orthorhombic ZnCl2(110)/tetragonal YVO4(110) interface
functional: r²SCAN+rVV10
ideal work of separation (W_sep): 0.83 J/m²
shortest interfacial contact distance: 1.91 angstrom
interfacial dipole: 1.28 eV

rhombohedral BaTiO3(11-20)/cubic TiNiSn(110) interface
functional: r²SCAN+rVV10
ideal work of separation (W_sep): 2.23 J/m²
shortest interfacial contact distance: 1.83 angstrom
interfacial dipole: -1.36 eV